| compound | space group | functional | result |
|---|---|---|---|
| PuPtGe | Imm2 | DFT-r2SCAN | ΔE_hull 9 meV/atom; cohesive energy of the solid 5.27 eV per atom; density of states at the Fermi level 0.41 per eV per atom; γ_band 2.94 mJ/(mol K²); mass density 14.09 g/cm³; formation energy E_f calculated with spin–orbit coupling (SOC) -0.984 eV per atom |
| ThCr2Si2-type Co₂ScSi₂ | - | a learned potential, quasi-harmonic to first order, at constant pressure, without any electrons' part, on a structure that the potential relaxed and DFT didn't | heat capacity at constant pressure at 300 K by a learned potential 107.5 J/(mol K) |
| MgCa₅Te₆ | C2/m, No. 12 | r²SCAN+rVV10 | constant-volume heat capacity at 50 K 126 J/(mol K); constant-volume heat capacity at 100 K 226 J/(mol K); constant-volume heat capacity at 200 K 277 J/(mol K); constant-volume heat capacity at 298 K 289 J/(mol K); constant-volume heat capacity at 600 K 296 J/(mol K); constant-volume heat capacity at 1000 K 299 J/(mol K) |
| NiMgP₂O₇ | P1̄, No. 2 | r²SCAN+U | entropy of lattice vibrations at 50 K 7 J/(mol K); entropy of lattice vibrations at 100 K 34 J/(mol K); entropy of lattice vibrations at 200 K 101 J/(mol K); entropy of lattice vibrations at 298 K 163 J/(mol K); entropy of lattice vibrations at 600 K 309 J/(mol K); entropy of lattice vibrations at 1000 K 436 J/(mol K) |